First-principles data

Within DFT (r2SCAN), SnMn$_3$Nb$_2$ (space group P6$_3$/mmc, #194) is found to have an elastic shear modulus of 81.8 GPa, a Young's modulus E of 200 GPa, a Poisson's ratio of 0.22, a calculated density of 8.01 g/cm^3, an incompressibility K of 121 GPa and a universal elastic anisotropy (A$_U$) of 0.05. Within r²SCAN+rVV10, InSbTe$_3$ (space group Pnma, #62) is found to have an enthalpy of formation of -0.24 eV atom⁻¹. Within DFT (r2SCAN), Co$_2$SrSbN (space group Cmcm, #63) is found to have a V$_{zz}$ at the N nucleus of -2.20 ×10²¹ V/m², an electric field gradient asymmetry η at the nitrogen nucleus of 0.37, a magnitude of e²qQ/h at the N site of 1.09 MHz and a highest zero-field quadrupole resonance frequency of the N nuclei of 0.916 MHz. In$_2$NiTe$_4$ (space group P1, #1) was studied in r²SCAN+rVV10, where its second-order elastic constant C$_{11}$ equals 44.7 GPa, its second-order elastic constant C$_{12}$ equals 28.0 GPa, its second-order elastic constant C$_{13}$ equals 23.4 GPa, its second-order elastic constant C$_{22}$ equals 44.3 GPa, its second-order elastic constant C$_{23}$ equals 24.0 GPa and its second-order elastic constant C$_{33}$ equals 42.3 GPa. Ta$_{i}$ in wolframite TaInO$_4$ (space group P2/c, #13) was studied in r²SCAN with HSE06 band edges (remark: further charges may be stable), where its ZPL position for hole capture by a center of charge +3 equals 3.06 eV, its E$_{rel}$ (h⁺ capture at q = +3) equals 1.04 eV, its avg. phonon energy (h⁺ capture at q = +3) equals 66 meV, its lower limit on the Huang–Rhys factor for hole capture by a center of charge +3 equals 15.6 and its emission peak energy for radiative hole capture in charge state +3 equals 2.02 eV. the SnCdRb$_2$Cl$_6$ (10$\bar{1}$0) surface (space group R$\bar{3}$, #148) (6.6-Å-thick slab) was studied in r²SCAN+rVV10, where its surface electron affinity (EA) equals 2.85 eV. Within r²SCAN+rVV10, NiCs$_2$P$_2$S$_6$ (space group P2$_1$/c, #14) is found to have an enthalpy of formation of -0.87 eV atom⁻¹. Within r²SCAN+rVV10, Sn$_2$CaRb$_2$S$_4$ (space group C2/m, #12) is found to have an avg. Bader charge (Rb) of 0.81 e, an avg. Bader charge (Ca) of 1.51 e, an avg. Bader charge (Sn) of 0.85 e and an avg. Bader charge (S) of -1.21 e. Within DFT (r2SCAN), the SnGe$_2$O$_6$ (100) surface (space group C2/c, #15) (outermost layer O, subsurface O and Ge, from the bulk band edges) is found to have a surface IP of 8.05 eV. Within DFT (r2SCAN), In$_4$La$_3$Ge (space group I4/mcm, #140) (remark: elastically unstable) is found to have a second-order elastic constant C$_{11}$ of 105 GPa, a second-order elastic constant C$_{12}$ of 28.9 GPa, a second-order elastic constant C$_{13}$ of 33.2 GPa, a second-order elastic constant C$_{33}$ of 106 GPa, a second-order elastic constant C$_{44}$ of 25.1 GPa and a second-order elastic constant C$_{66}$ of -0.6 GPa. Na2CdTeS (space group P3m1) (at 300 K) was studied in r²SCAN+rVV10, where its phonon thermal conductivity along the a axis equals 1.3 W/(m·K), its b-direction phonon thermal conductivity k$_{ph}$ equals 1.3 W/(m·K) and its lattice thermal conductivity κ$_l$ in the c direction equals 0.82 W/(m·K). Within hybrid DFT (HSE06), ScK$_2$HBr$_6$ (space group P$\bar{1}$, #2) is found to have a calculated smallest direct gap of 4.52 eV and a calculated band gap with SOC of 4.45 eV.